DFT results

TlPdPu2S4 [Cmcm] by r²SCAN -> DOS at the Fermi level (SOC included) 0.86 per eV per atom
hafnium niobium carbide HfNbC2 [R-3m] by r²SCAN -> DOS at the Fermi level (SOC included) 0.31 per eV per atom, atomization energy per atom with SOC 7.78 eV/atom